Simulation summary

1. SrYF5 (P4/mmm): r2SCAN mean Bader charge (Sr) 1.75 e, mean Bader charge (Y) 2.42 e, mean Bader charge (F) -0.83 e
2. BiCs3F8 (P63mc, no. 186): r2SCAN mean Bader charge (Cs) 0.93 e, mean Bader charge (Bi) 3.00 e, mean Bader charge (F) -0.72 e